First-principles data

Compound, Symmetry, Case, Method, Result
RuNi, P4/nmm, -, DFT-PBEsol, ab-plane ρ × λ 3.980 10⁻¹⁶ Ω m²; ρλ product along [001] 6.415 10⁻¹⁶ Ω m²
hexagonal lanthanum titanium antimonide (La3TiSb5), No. 193, uniaxially strained by -3% along [11-20], HSEsol, calculated electronic band gap 0.00 eV
trigonal cadmium metaarsenate, No. 162, absolute temperature 600 K, DFT-r2SCAN, "median group velocity of heat-carrying phonons along the direction of highest thermal conductivity 2.5 km s⁻¹; median τ_ph (heat carriers, highest-κ direction) 3.1 ps"
monoclinic Au-In compound Au5In2, No. 12, -, DFT-r2SCAN, ⟨q_Bader⟩(Au) -0.34 e; ⟨q_Bader⟩(In) 0.86 e